First-principles data

tetragonal YCdSn [I4/mmm]
functional: phonons alone in r²SCAN, at 300 K
electron MFP at 300 K from r²SCAN: 15.3 nm

rhombohedral Li3Ir2 [R-3m]
functional: phonons alone in r²SCAN, at 300 K
electron MFP at 300 K from r²SCAN: 12.4 nm

tetragonal HfCu2Si2 [I4/mmm]
functional: phonons alone in r²SCAN, at 300 K
electron MFP at 300 K from r²SCAN: 13.7 nm

ZrAuGa [P-6m2]
functional: phonons alone in r²SCAN, at 300 K
electron MFP at 300 K from r²SCAN: 15.2 nm

tetragonal CeCo2B2C [I4/mmm]
functional: phonons alone in r²SCAN, at 300 K
electron MFP at 300 K from r²SCAN: 7.7 nm

Ti2ZnAl5 [I4/mmm]
functional: phonons alone in r²SCAN, at 300 K
electron MFP at 300 K from r²SCAN: 13.7 nm

cubic LiPdTe [F-43m]
functional: phonons alone in r²SCAN, at 300 K
electron MFP at 300 K from r²SCAN: 6.2 nm

RaAl6Ge2 [I4/mmm]
functional: phonons alone in r²SCAN, at 300 K
electron MFP at 300 K from r²SCAN: 9.2 nm

CsRh2Sb2 [I4/mmm]
functional: phonons alone in r²SCAN, at 300 K
electron MFP at 300 K from r²SCAN: 11.5 nm

B2 YZn [Pm-3m]
functional: phonons alone in r²SCAN, at 300 K
electron MFP at 300 K from r²SCAN: 3.2 nm

Ca2Cu2Ga [Immm]
functional: phonons alone in r²SCAN, at 300 K
electron MFP at 300 K from r²SCAN: 8.9 nm

CsNi2Sb2 [C2/m]
functional: phonons alone in r²SCAN, at 300 K
electron MFP at 300 K from r²SCAN: 5.7 nm